We ran r2SCAN+rVV10 on a (011)-oriented Al2Ba3P4 surface in Pnma (terminated by Ba over P) and found that its outward shift δz of outer Ba atoms with respect to mid-slab is -0.13 Å.
When C28H28CdCl2N8 in P-1 is calculated with r2SCAN+rVV10, the hull distance is 188 meV/atom, the crystal binding energy relative to isolated atoms is 4.91 eV/atom and the ρ is 1.64 g/cc.
We ran r2SCAN+rVV10 on HgIn4P4S in R3m (at 300 K) and found that its lattice thermal conductivity κL in the a direction is 6.4 W/(m K), its lattice contribution to the b-axis thermal conductivity is 6.4 W/(m K) and its lattice thermal conductivity along [001] is 1.4 W/(m K).
When AlCu2Ag in Pmm2 is calculated with PET-OMat-S (machine-learned potential), the lowest optical-branch frequency at the BZ center (negative for an imaginary mode) is 110.0 cm⁻¹.
We ran r2SCAN on Zr5PtGa2 in I4/mcm and found that its ρ is 8.17 g/cc.
When crystalline Mo3TaN4/HfO2 is calculated with r2SCAN (remark: a learned potential made the glass), the work function of the separated electrode is 3.616 eV and the work per unit area to separate the interface without relaxation is 2.323 J m⁻².
When Zn8Pt2Rh in Immm is calculated with r2SCAN, the worst-axis ρ0λ is 23.3 ×10⁻¹⁶ Ω m².
When a (100)-oriented Hf4LiN5 surface in I4/m is calculated with r2SCAN+rVV10, the surface energy is 2.29 J m⁻².
We ran r2SCAN on a (001)-oriented GaCa surface in Cmcm (terminated by GaCa over GaCa) and found that its surface energy is 1.05 J m⁻².
When interstitial Si in BaSi7N10 in Pc is calculated with r2SCAN with HSE06 band edges (remark: further charges may be stable), the ZPL energy for hole capture by the +1 charge state is 2.67 eV, the relaxation energy E_rel (hole capture, initial charge +1) is 1.05 eV, the PL peak position for radiative hole capture by the +1 charge state is 1.62 eV and the emission linewidth at 300 K for hole capture by the +1 charge state is 0.65 eV.
We ran r2SCAN on Ti3Pt4Sb4 in I-42m (at 300 K) and found that its lattice thermal conductivity along the a axis within a single 100 nm grain is 5.8 W/(m K), its lattice thermal conductivity along the b axis within a single 100 nm grain is 5.8 W/(m K) and its κL ∥ c (within one 100 nm grain) is 5.0 W/(m K).
We ran r2SCAN + spin-orbit coupling on holes in the valence band of InAg2BSe4 in I-4 (remark: The undoped crystal's own electrons and holes change the coefficient by 10 μV/K or more up to 10¹⁸ per cm³ at 900 K, and the second set's often at heavier doping and lower temperature too. Those values hang on the gap, and on giving electrons and holes the same relaxation time. r2SCAN usually makes a gap too narrow. HSE06 gives these bands a gap of 1.51 eV) and found that its thermopower S with 1e+18 carriers/cm³ at 900 K is 501 μV K⁻¹, its thermopower S with 1e+19 carriers/cm³ at 900 K is 569 μV K⁻¹, its thermopower S with 1e+20 carriers/cm³ at 900 K is 375 μV K⁻¹ and its thermopower S with 1e+21 carriers/cm³ at 900 K is 183 μV K⁻¹.